* MgSnF6 (R-3): r2SCAN (remark: doubtful: two programs disagree under PBEsol) a 5.197 Å [experiment: a = 5.31, c = 13.58 Å (LiSbF6 type)]
* Zn11AuSr (C2/m): r2SCAN color coordinate L* 88, color coordinate a* 0.00, CIELAB b* 0.00, CIELAB chroma C* 1
* RhMgRbH6 (F-43m): r2SCAN calculated band gap 3.4 eV
* InGd2CaS (P4/mmm): SevenNet-0 (machine-learned potential) (remark: not the ground state) lowest q = 0 optical phonon frequency ν_opt (minus sign if imaginary) 42.31 cm^-1
* RuSr3S6 (R-3c): HSE06 calculated band gap 0.0 eV
* cubic SrTe(100) on top of orthorhombic SrSi6N8(100): r2SCAN+rVV10 separation work 1.34 J/m², shortest distance across the interface 2.55 Å, dipole-induced potential shift at the interface -1.30 eV
* Cs2Te2 (Pbam), N on Te's site: r2SCAN+rVV10 with HSE06 band edges number of unpaired electrons in the +1 charge state 2, number of unpaired electrons in the 0 charge state 1, number of unpaired electrons in the -1 charge state 0.00
* Al2Se3 (aluminum selenide) (P3m1), two-dimensional crystal, 2-layer slab: PET-MAD-S 1.6+D3(BJ) (machine-learned potential) cleavage energy 0.4 J/m²
* Ca2Ir3ZnGe4 (P-4m2): r2SCAN shortest Ir–Ge bond length 2.45 Å, shortest Zn–Ge bond length 2.54 Å, shortest Ca–Ge bond length 3.19 Å
* CdSrTl2Cl6 (R-3): r2SCAN+rVV10 shortest Cd–Cl bond length 2.61 Å, shortest Sr–Cl bond length 2.85 Å, shortest Tl–Cl bond length 3.18 Å
* HfZnCl6 (P-31c): r2SCAN+rVV10 me* (DOS) 2.8 mₑ, effective density of states at the conduction band edge at 300 K 1.2e+20 cm⁻³, gap to the next-higher conduction band 0.00 eV, valence-band hole effective mass 5.4 mₑ, density of states effective mass of holes 14 mₑ, NV (300 K) 1.3e+21 cm⁻³
* glassy Al0.4286N0.1429O0.4286, H_O defect, mean of the individual site values: HSE06 (remark: this method missed its lab check in oxides; a learned potential made the glass; only 3 of 6 sites gave a value; often inside a band) 0 → -1 charge transition level above the valence band top, atoms fixed in the relaxed structure of charge state 0 4.72 eV, vertical transition level (0 → -1), depth below the conduction band minimum -0.21 eV